Computed values

Calculations on Ba2TaAs3 in Cmce with r2SCAN + spin-orbit coupling yield a SOC-induced valence-band spin splitting of 0.00 meV, a k-linear spin-splitting coefficient of the valence band of 0.00 eV Å, a CB spin splitting of 0.00 meV and a CB spin-splitting coefficient α of 0.00 eV Å. With r2SCAN + spin-orbit coupling, we obtain for Rb2KCaCl5 (rubidium potassium calcium chloride) in Immm a SOC-induced valence-band spin splitting of 0.00 meV, a k-linear spin-splitting coefficient of the valence band of 0.00 eV Å, a CB spin splitting of 0.00 meV and a CB spin-splitting coefficient α of 0.00 eV Å. Calculations on AuScSnS3 (gold scandium tin sulfide) in Pnma with r2SCAN + spin-orbit coupling yield a SOC-induced valence-band spin splitting of 0.00 meV, a k-linear spin-splitting coefficient of the valence band of 0.00 eV Å, a CB spin splitting of 0.00 meV and a CB spin-splitting coefficient α of 0.00 eV Å. Calculations on C11H15Cl2NO2 in P21 with r2SCAN + spin-orbit coupling yield a SOC-induced valence-band spin splitting of 0.00 meV and a CB spin splitting of 0.00 meV. With r2SCAN + spin-orbit coupling, we obtain for thallium(I) dihydrogen phosphate in P21/c a SOC-induced valence-band spin splitting of 0.00 meV, a k-linear spin-splitting coefficient of the valence band of 0.00 eV Å, a CB spin splitting of 0.00 meV and a CB spin-splitting coefficient α of 0.00 eV Å. Calculations on Ag2Nb4O7(SeO3)4 in P-1 with r2SCAN + spin-orbit coupling yield a SOC-induced valence-band spin splitting of 0.00 meV, a k-linear spin-splitting coefficient of the valence band of 0.00 eV Å, a CB spin splitting of 0.00 meV and a CB spin-splitting coefficient α of 0.00 eV Å. With r2SCAN + spin-orbit coupling, we obtain for C10H8Cl2O4 in P-1 a SOC-induced valence-band spin splitting of 0.00 meV, a k-linear spin-splitting coefficient of the valence band of 0.00 eV Å, a CB spin splitting of 0.00 meV and a CB spin-splitting coefficient α of 0.00 eV Å. With r2SCAN + spin-orbit coupling, we obtain for Rb2ZnPd2O6 (rubidium zinc palladium oxide) in C2/m a SOC-induced valence-band spin splitting of 0.00 meV, a k-linear spin-splitting coefficient of the valence band of 0.00 eV Å, a CB spin splitting of 0.00 meV and a CB spin-splitting coefficient α of 0.00 eV Å. Calculations on CsMg4SbAs2 in P4/mmm with r2SCAN + spin-orbit coupling yield a SOC-induced valence-band spin splitting of 0.00 meV, a k-linear spin-splitting coefficient of the valence band of 0.00 eV Å, a CB spin splitting of 0.00 meV and a CB spin-splitting coefficient α of 0.00 eV Å. With r2SCAN + spin-orbit coupling, we obtain for potassium lanthanum sulfide in P63/mmc a SOC-induced valence-band spin splitting of 0.00 meV, a k-linear spin-splitting coefficient of the valence band of 0.00 eV Å, a CB spin splitting of 0.00 meV and a CB spin-splitting coefficient α of 0.00 eV Å. With r2SCAN + spin-orbit coupling, we obtain for FrK2Ga9 in I-4m2 a SOC-induced valence-band spin splitting of 22 meV, a CB spin splitting of 1 meV and a CB spin-splitting coefficient α of 0.13 eV Å. With r2SCAN + spin-orbit coupling, we obtain for FrV2SbO8 in P-3 a SOC-induced valence-band spin splitting of 0.00 meV, a k-linear spin-splitting coefficient of the valence band of 0.00 eV Å, a CB spin splitting of 0.00 meV and a CB spin-splitting coefficient α of 0.00 eV Å. With r2SCAN + spin-orbit coupling, we obtain for BaSb2B4O12 in C2/c a SOC-induced valence-band spin splitting of 0.00 meV, a k-linear spin-splitting coefficient of the valence band of 0.00 eV Å, a CB spin splitting of 0.00 meV and a CB spin-splitting coefficient α of 0.00 eV Å. Calculations on RbKAgSb (rubidium potassium silver antimonide) in P21/m with r2SCAN + spin-orbit coupling yield a SOC-induced valence-band spin splitting of 0.00 meV, a k-linear spin-splitting coefficient of the valence band of 0.00 eV Å, a CB spin splitting of 0.00 meV and a CB spin-splitting coefficient α of 0.00 eV Å. Calculations on C5H5O2N3 in P21/m with r2SCAN + spin-orbit coupling yield a SOC-induced valence-band spin splitting of 0.00 meV, a k-linear spin-splitting coefficient of the valence band of 0.00 eV Å, a CB spin splitting of 0.00 meV and a CB spin-splitting coefficient α of 0.00 eV Å. Calculations on Ba2HIO6 in Cm with r2SCAN + spin-orbit coupling yield a SOC-induced valence-band spin splitting of 0.00 meV and a CB spin splitting of 0.00 meV. With r2SCAN + spin-orbit coupling, we obtain for Cs2YGaI6 in Fm-3m a SOC-induced valence-band spin splitting of 0.00 meV, a k-linear spin-splitting coefficient of the valence band of 0.00 eV Å, a CB spin splitting of 0.00 meV and a CB spin-splitting coefficient α of 0.00 eV Å. With r2SCAN + spin-orbit coupling, we obtain for C17H13N3O2S in P-1 a SOC-induced valence-band spin splitting of 0.00 meV, a k-linear spin-splitting coefficient of the valence band of 0.00 eV Å, a CB spin splitting of 0.00 meV and a CB spin-splitting coefficient α of 0.00 eV Å. Calculations on ZnSnO3 in R-3c with r2SCAN + spin-orbit coupling yield a SOC-induced valence-band spin splitting of 0.00 meV, a k-linear spin-splitting coefficient of the valence band of 0.00 eV Å, a CB spin splitting of 0.00 meV and a CB spin-splitting coefficient α of 0.00 eV Å. With r2SCAN + spin-orbit coupling, we obtain for sodium hexahydroxostannate in R-3 a SOC-induced valence-band spin splitting of 0.00 meV, a k-linear spin-splitting coefficient of the valence band of 0.00 eV Å, a CB spin splitting of 0.00 meV and a CB spin-splitting coefficient α of 0.00 eV Å. Calculations on PtSn(NH3)4Cl6 in Cmce with r2SCAN + spin-orbit coupling yield a SOC-induced valence-band spin splitting of 0.00 meV, a k-linear spin-splitting coefficient of the valence band of 0.00 eV Å, a CB spin splitting of 0.00 meV and a CB spin-splitting coefficient α of 0.00 eV Å. With r2SCAN + spin-orbit coupling, we obtain for LiBr·H2O in Pmma a SOC-induced valence-band spin splitting of 0.00 meV, a k-linear spin-splitting coefficient of the valence band of 0.00 eV Å, a CB spin splitting of 0.00 meV and a CB spin-splitting coefficient α of 0.00 eV Å. With r2SCAN + spin-orbit coupling, we obtain for TlIrP2S7 in C2 a SOC-induced valence-band spin splitting of 250 meV, a CB spin splitting of 74 meV and a CB spin-splitting coefficient α of 0.58 eV Å. Calculations on SnGe7Te8 in R3m with r2SCAN + spin-orbit coupling yield a SOC-induced valence-band spin splitting of 10 meV, a k-linear spin-splitting coefficient of the valence band of 0.59 eV Å, a CB spin splitting of 27 meV and a CB spin-splitting coefficient α of 0.06 eV Å.